formula & symmetry & case & method & remark & result \\
\hline
alpha-quartz silicon(IV) oxide & P3₂21, #154 & Ga-Hf pair (Ga_Si–Hf_Si) & HSE & Ga_Si–Hf_Si(0) has rearranged away from the named sites & binding energy of the complex (> 0 is attractive) for Ga_Si⁰ + Hf_Si⁰ → (Ga_Si–Hf_Si)⁰ 0.35 eV \\
wurtzite ZnO & P63mc & Li on Zn's site next to interstitial H & PBE0 & Li_Zn probably holds its hole too weakly here & binding energy of the complex (> 0 is attractive) for Li_Zn⁻¹ + Hᵢ⁺¹ → (Li_Zn–Hᵢ)⁰ 1.16 eV \\
indium gallium zinc oxide & P2/m, #10 & Mg-W pair (Mg_Zn–W_In), ordered alloy & HSE & - & binding energy of the complex (> 0 is attractive) for E_F at the CBM 0.01 eV; binding energy of the complex (> 0 is attractive) for neutral defects 0.01 eV \\
gallium mononitride & - & Ge-Li pair (Ge_Ga–Li_Ga) & r²SCAN & - & binding energy of the complex (> 0 is attractive) for Ge_Ga⁺¹ + Li_Ga⁰ → (Ge_Ga–Li_Ga)⁺¹ 0.32 eV; binding energy of the complex (> 0 is attractive) for Ge_Ga⁺¹ + Li_Ga⁻¹ → (Ge_Ga–Li_Ga)⁰ 0.65 eV; binding energy of the complex (> 0 is attractive) for Ge_Ga⁺¹ + Li_Ga⁻² → (Ge_Ga–Li_Ga)⁻¹ 1.02 eV \\
molybdenite (molybdenum(IV) sulfide) & P6₃/mmc, #194 & C-O pair (C_S–O_S) & HSE & C_S–O_S(0) has its parts in two layers & binding energy of the complex (> 0 is attractive) for C_S⁰ + O_S⁰ → (C_S–O_S)⁰ 0.00 eV \\
elemental silicon & - & vacancy-Li pair (Va_Si–Liᵢ) & HSE & - & binding energy of the complex (> 0 is attractive) for Va_Si⁰ + Liᵢ⁺¹ → (Va_Si–Liᵢ)⁺¹ 0.50 eV \\
β-Ga2O3 & C2/m & In on Ga's site next to In on Ga's site & PBE0 & - & binding energy of the complex (> 0 is attractive) for In_Ga⁰ + In_Ga⁰ → (In_Ga–In_Ga)⁰ 0.01 eV \\
zircon (ZrSiO₄) & - & N-Y pair (N_O–Y_Zr) & r²SCAN & N_O–Y_Zr(+4) may not be converged; the host may rearrange around N_O–Y_Zr(+4); N_O(+5) can rearrange into a lower defect; N_O(+5) may not be converged; the host may rearrange around N_O(+5) & binding energy of the complex (> 0 is attractive) for N_O⁺⁵ + Y_Zr⁻¹ → (N_O–Y_Zr)⁺⁴ 1.90 eV \\
alpha-aluminium oxide & - & Cl-vacancy pair (Cl_O–Va_Al) & HSE & Cl_O–v_Al(+3) can rearrange into a lower defect; Cl_O–v_Al can rearrange into a lower defect; v_Al(+2) can rearrange into a lower defect; the host may rearrange around v_Al(+2); v_Al can rearrange into a lower defect & binding energy of the complex (> 0 is attractive) for Cl_O⁺¹ + Va_Al⁺² → (Cl_O–Va_Al)⁺³ 2.53 eV \\
zinc-blende SiGe & F4̄3m, #216 & As-C pair (As_Si–C_Si), ordered alloy & HSE & As_Si–C_Si(+1) can rearrange into a lower defect; C_Si(0) can rearrange into a lower defect & binding energy of the complex (> 0 is attractive) for As_Si⁺¹ + C_Si⁰ → (As_Si–C_Si)⁺¹ 0.04 eV \\
aluminium nitride & - & Be-Y pair (Be_Al–Y_Al) & PBE0 & - & binding energy of the complex (> 0 is attractive) for Be_Al⁰ + Y_Al⁰ → (Be_Al–Y_Al)⁰ 0.28 eV; binding energy of the complex (> 0 is attractive) for Be_Al⁻¹ + Y_Al⁰ → (Be_Al–Y_Al)⁻¹ 0.17 eV \\
alpha-quartz germanium oxide & - & vacancy-H pair (Va_O–Hᵢ) & r²SCAN & v_O–H_i(+3) may not be converged & binding energy of the complex (> 0 is attractive) for Va_O⁺² + Hᵢ⁺¹ → (Va_O–Hᵢ)⁺³ -0.75 eV \\